formula & symmetry & functional & result \\
\hline
Cu2FeSnS4 & I-42m & r2SCAN+rVV10 & conventional cell volume (Z = 2) 311.2 Å³; volume per atom 19.45 Å³ \\
Mg2GeSiN4 & P21 & PBEsol & conventional cell volume 179.1 Å³; number of formula units Z 2 \\
La2NiIr & Cm & HSE06 & conventional cell volume 224.4 Å³; number of formula units Z 2 \\
alpha-Sn & - & PBE & conventional cell volume (8 atoms) 294.7 Å³ \\
CoNiSi4 & P4/mmm & PBEsol & conventional cell volume (6 atoms) 75.83 Å³ \\
MgHg2Te3 & Cc & HSE06 & conventional cell volume (24 atoms) 835.0 Å³; volume per atom 34.79 Å³ \\
La2Pt3HgSn4 & P-4m2 & PET-MAD-S 1.6 (machine-learned potential) & conventional cell volume 234.8 Å³; number of atoms in the cell 10 \\
Hg5STe4 & R3m & PET-MAD-S 1.6 (machine-learned potential) & conventional cell volume (hexagonal axes) 1009 Å³; number of formula units Z 3 \\
Ni2SeTe & P-6m2 & SevenNet-0 (machine-learned potential) & conventional cell volume 68.21 Å³; number of formula units Z 1 \\
Pt2Ni2GeSi3 & Pm & PBEsol & conventional cell volume 109.7 Å³; number of formula units Z 1 \\
Al32Sb16P15N & I-4 & HSEsol & conventional cell volume (128 atoms) 3017 Å³; volume per atom 23.57 Å³ \\
Ca2GeO4 & Pbam & r2SCAN+rVV10 & conventional cell volume 163.5 Å³; number of atoms in the cell 14 \\